DFT results

Crystal; Space group; Theory; Result
orthorhombic Pd1 Pt1 Ta2; Cmmm; optB88-vdW; cell volume per atom 16 A^3/atom
La2YIn9; P4/mmm; DFT-r2SCAN; "La 5d projected DOS at the Fermi level (states/eV per La atom) 0.55; La 4f projected DOS at the Fermi level (states/eV per La atom) 0.15; Y 4d projected DOS at the Fermi level (states/eV per Y atom) 0.60; In 5s projected DOS at the Fermi level (states/eV per In atom) 0.11; In 5p projected DOS at the Fermi level (states/eV per In atom) 0.29"
orthorhombic Se1 Te1 Zr1; I212121; TASK; computed Eg 1.9 eV
hexagonal In1 La1 Pd1 Rh1; P-6m2; DFT-r2SCAN; "real permittivity ε′ at 633 nm -1.4; dielectric loss factor ε″ at 633 nm wavelength 14"